Simulation summary

Within r2SCAN+rVV10, CdAs₂ (space group Pna2₁, no. 33) is found to have a vib. entropy (50 K) of 19.2 J/(mol K), a vib. entropy (100 K) of 46.5 J/(mol K), a vib. entropy (200 K) of 87.9 J/(mol K), a vib. entropy (298 K) of 115.5 J/(mol K), a vib. entropy (600 K) of 166.2 J/(mol K) and a vib. entropy (1000 K) of 204.3 J/(mol K). Within DFT-r2SCAN, K2Hf3OF12 (space group R-3m) is found to have a vib. entropy (50 K) of 36 J/(mol K), a vib. entropy (100 K) of 121 J/(mol K), a vib. entropy (200 K) of 295 J/(mol K), a vib. entropy (298 K) of 434 J/(mol K), a vib. entropy (600 K) of 718 J/(mol K) and a vib. entropy (1000 K) of 941 J/(mol K).